Calculated properties

With DFT-r2SCAN, we obtain for Rb2CuAuF8 [Immm] a r²SCAN bandgap excluding SOC of 1.53 eV.